Computed values

## β-nickel oxalate
r²SCAN+U results
degree of cancellation of the positive thermal expansivity contribution by negative-γ phonon modes at room temperature (Hubbard-corrected r2SCAN): 0.00 %
Eα² at room temperature (Young's modulus E, mean linear CTE α from r2SCAN+U): 36.7 J/(m³ K²)